| Compound | Space group | Functional | Result |
|---|---|---|---|
| Na3H2F | I4/mmm | vdW-DF2 | volume of the conventional unit cell 160.6 Å³; number of formula units Z 2; volume per atom 13.38 Å³ |
| tetragonal CdZnGa4S8 | P-4, No. 81 | r2SCAN+rVV10 | volume of the conventional unit cell 300.7 Å³; number of atoms in the cell 14 |
| LaCuTe2 | P-421m | PBEsol | volume of the conventional unit cell (8 atoms) 248.2 Å³ |
| triclinic CaB2TeO6 | P-1, No. 2 | r2SCAN | volume of the conventional unit cell 505.6 Å³; number of atoms in the cell 40 |
| tetragonal NaVNiAs2 | I-4m2, No. 119 | MACE-MPA-0 (machine-learned potential) | volume of the conventional unit cell 186.7 Å³; number of formula units Z 2; volume per atom 18.67 Å³ |
| monoclinic CuNi2O4 | P2/m, No. 10 | r2SCAN | volume of the conventional unit cell 70.49 Å³; number of formula units Z 1 |
| orthorhombic LiC | Immm, No. 71 | PBEsol | volume of the conventional unit cell 91.03 Å³; number of atoms in the cell 8 |
| monoclinic Si5O7Cl6 | C2, No. 5 | r2SCAN | volume of the conventional unit cell 887.4 Å³; number of formula units Z 2 |
| rhombohedral Y3Rh4 | R-3, No. 148 | r2SCAN | volume of the conventional unit cell (hexagonal axes) 791.7 Å³; number of atoms in the cell 42; volume per atom 18.85 Å³ |
| orthorhombic PtAu5 | Cmmm, No. 65 | r2SCAN | volume of the conventional unit cell (12 atoms) 207.2 Å³ |
| rhombohedral Rb2KAu3Bi2 | R-3m, No. 166 | SOGGA | volume of the conventional unit cell (hexagonal axes, 24 atoms) 755.5 Å³ |
| Ca2ZrTe4 | Cmmm | r2SCAN | volume of the conventional unit cell (14 atoms) 488.3 Å³ |
| tetragonal Ta3B2 | P4/mbm, No. 127 | PBEsol | volume of the conventional unit cell (Z = 2) 123.8 Å³; volume per atom 12.38 Å³ |
| monoclinic lithium beryllium silicate | Pc, No. 7 | PBEsol | volume of the conventional unit cell (Z = 2) 141.7 Å³; volume per atom 8.856 Å³ |
| monoclinic Ba2Zn3CdO6 | C2, No. 5 | PBEsol+D3(BJ) | volume of the conventional unit cell 324.0 Å³; number of atoms in the cell 24; volume per atom 13.50 Å³ |
| hexagonal Zr3Ni2RhAl3 | P-62m, No. 189 | r2SCAN | volume of the conventional unit cell 147.3 Å³; number of formula units Z 1 |